DFT results

The Ta(Zr)-Ge(Zr) associate in m-zirconium dioxide was studied in HSE, where its net spin moment at charge +2 equals 1 μB, its net spin moment at charge +1 equals 0 μB and its net spin moment at charge -1 equals 0 μB.

C on O's site next to interstitial K in α-quartz SiO2 in P3221 was studied in HSE (remark: C_O–K_i(+3) may not be converged; the host may rearrange around C_O–K_i(+3)), where its net spin moment at charge +3 equals 0 μB.